Calculations on Au8Zn2Al (space group C2/m) with HSE06 yield a formation energy of -0.2 eV atom⁻¹.

With r²SCAN, we obtain for LaTeO4F (space group C2/m) a formation energy of -2.3 eV atom⁻¹.